At the DFT-PBE level, PbSi2CGe2 (P3m1) shows a unit cell volume (Z = 2) of 257.6 Å³.
At the DFT-r2SCAN level, SrPt3Si2 (P6/mmm) shows a volume of the unit cell of 105.7 Å³ and a number of atoms in the cell of 6.
At the DFT-r2SCAN level, Co2BaF6 (P-31m) shows a unit-cell volume (Z = 1) of 140.7 Å³.
According to DFT-r2SCAN, ε-V2LiO5 has a conventional cell volume of 183.8 Å³ and a number of atoms in the cell of 16.
At the r2SCAN+rVV10 level, Sr2CoH5 (I4mm) shows a unit cell volume (16 atoms) of 201.8 Å³.
At the PET-OMat-S (machine-learned potential) level, CaSrGeS4 (Fdd2) shows a unit cell volume of 1500 Å³ and a number of atoms in the cell of 56.
According to HSE06+D3, germanium monosulfide (P6_3mc) has a volume of the conventional unit cell of 104.8 Å³ and a number of atoms in the cell of 4.
According to DFT-r2SCAN, Ta4CN3 (P63/mmc) has a unit cell volume of 348.5 Å³ and a number of atoms in the cell of 32.